First-principles data

We ran r2SCAN on Na₈HgCd₃Cl₁₆ in Pm and found that its volume of the unit cell is 677.0 Å³ and its number of atoms in the cell is 28. When RuPd₃Al₄ in Im3̄m is calculated with r2SCAN, the volume of the unit cell (Z = 2) is 221.9 Å³ and the volume per atom is 13.87 Å³. We ran PBEsol on wurtzite gallium(III) nitride in P6₃mc and found that its volume of the unit cell (4 atoms) is 45.44 Å³. When SrSc₂TiO₆ in R32 is calculated with AM05, the volume of the unit cell (hexagonal axes) is 377.1 Å³, the number of formula units Z is 3 and the volume per atom is 12.57 Å³. We ran PET-OMat-S (machine-learned potential) on MnSe in P63/mmc (remark: not the ground state) and found that its volume of the unit cell (Z = 2) is 76.49 Å³ and its volume per atom is 19.12 Å³. We ran PBEsol on Mn₂V₂O₇ (manganese pyrovanadate) in C2/c and found that its volume of the unit cell is 589.9 Å³, its number of formula units Z is 4 and its volume per atom is 13.41 Å³. When Sn₂Ta₂O₇ in Fd3̄m is calculated with HSE06, the volume of the unit cell is 1199 Å³ and the number of atoms in the cell is 88. We ran r2SCAN on Ag7Ga8MoTe4S12 in P1 and found that its volume of the unit cell is 753.6 Å³ and its number of atoms in the cell is 32.